DFT results

1T-ZrTe2 in P-3m1; r²SCAN+rVV10; linear thermal expansion coefficient αa at 300 K 14.6 ppm/K; linear thermal expansion coefficient αb at 300 K 14.6 ppm/K; lattice thermal expansion coefficient (1/c)(dc/dT) at 300 K 18.0 ppm/K
orthorhombic VMg₃₀CuO₃₂ in Pmmm; r²SCAN+U; EFG Vzz (Cu) 4.94 ×10²¹ V/m²; electric field gradient asymmetry η at the copper nucleus 0.30; Cu quadrupolar coupling constant CQ (absolute value) 26.3 MHz; highest nuclear quadrupole resonance frequency of copper 13.3 MHz; EFG Vzz (V) 7.47 ×10²¹ V/m²; electric field gradient asymmetry η at the vanadium nucleus 0.82
tetragonal In₃AgCu₂Mg₈ in P4/mmm; r²SCAN; energy above the convex hull of competing phases 42 meV atom⁻¹; DOS at EF 0.34 per eV per atom
HgCdSe2 in P3m1; HSE06; calculated VBM–CBM gap 0.6 eV
columbite Nb₂MgO₆, p-type carriers; HSE06 + SOC; thermopower S with 1e+18 carriers/cm³ at 900 K 855 uV/K; thermopower S with 1e+19 carriers/cm³ at 900 K 657 uV/K; thermopower S with 1e+20 carriers/cm³ at 900 K 458 uV/K; thermopower S with 1e+21 carriers/cm³ at 900 K 261 uV/K
cubic RuTaK₂O₆ in Fm3̄m, molybdenum substitutional on tantalum, substitution level 1/4; PBEsol+DMFT (remark: not the ground state); largest long-lived d-shell local moment in the paramagnetic state 2.140 μB; largest instantaneous d-shell magnetic moment 2.508 μB
tetragonal Pd₃Sc₂Ca in P4/mmm, using the CaSc₂Ni₃ cell parameters; r²SCAN; average nearest-neighbor distance 2.749 Å; mean radius of the first coordination shell around the palladium site 2.950 Å
trigonal ordered Rb₀.₅K₀.₅AuTe in P3̄m1; HSE06; calculated VBM–CBM gap 0.0 eV
YScCTe in P-3m1; r²SCAN; shortest Sc–C bond length 2.45 Å; shortest Y–C bond length 2.53 Å; shortest Sc–Te bond length 2.95 Å
MnP-type NiSi in Pnma; HSEsol; elastic stiffness constant C33 269 GPa; elastic stiffness constant C44 137 GPa; elastic stiffness constant C66 153 GPa
tetragonal ordered InAs₀.₅P₀.₅ in P4̄m2; Boltzmann equation in r²SCAN; off-diagonal share of the lattice thermal conductivity at 300 K from r2SCAN Boltzmann transport 0.08 %; max/min LTC anisotropy at 300 K (DFT-r2SCAN + BTE) 1.06; κ_lat along the lowest-conductivity axis (T = 300 K, BTE, r²SCAN) 39.88 W/(m K); r2SCAN Boltzmann-equation mean phonon linewidth relative to frequency at 300 K 0.88 %; κl,avg at T = 300 K (r²SCAN) 41.5 W/(m K)
tetragonal SrGe₂P₂ in P4₂mc; r²SCAN; calculated logarithmic volume derivative of the minimum direct bandgap 3.26 eV; bulk modulus (K) 55.9 GPa